DFT results

Compound, Symmetry, Functional, Density of states at the Fermi energy [per eV per atom]
Ti3Pd2Pt3, Immm, r2SCAN meta-GGA, 0.73
Cu2AlSeS2, Cc, r2SCAN meta-GGA, 0.55
La2AuGa, P4/mmm, r2SCAN meta-GGA, 0.79
Ta4V2Si5, Ibam, r2SCAN meta-GGA, 0.54
La2Pd4AgGe3, P-4m2, r2SCAN meta-GGA, 0.58
Na3PuTi2Te6, C2/m, r²SCAN+rVV10, 0.054
VNiIr, Cm, r2SCAN meta-GGA, 0.72
Nb4Rh5Zn, P4/mmm, r2SCAN meta-GGA, 0.76
Sc2VInN, P4/mmm, r2SCAN meta-GGA, 0.37
Sc5PtCu2, I4/mcm, r2SCAN meta-GGA, 1.05
LaRu3Si7, R-3c, r2SCAN meta-GGA, 0.32
Y2Au3Ga2, C2/m, r2SCAN meta-GGA, 0.45